Calculated properties

## monoclinic divanadium trioxide, temperature: 300
Boltzmann equation in PET-OMat, on a structure that the potential relaxed and DFT didn't results
mean relative phonon linewidth at room temperature (BTE, machine-learning potential): 1.36 %
wave-like tunneling fraction of κ_L at room temperature from the Boltzmann transport equation with a machine learning potential: 3.04 %
MLIP-BTE ratio of four-phonon to total scattering for heat-conducting modes at room temperature: 4.1 %
phonon mean free path at 50% cumulative lattice thermal conductivity at room temperature (BTE, machine-learning potential): 22.4 nm

## potassium iodide (space group #194), temperature: 300
Boltzmann equation in PET-MAD, on a structure that the potential relaxed and DFT didn't results
mean relative phonon linewidth at room temperature (BTE, machine-learning potential): 4.91 %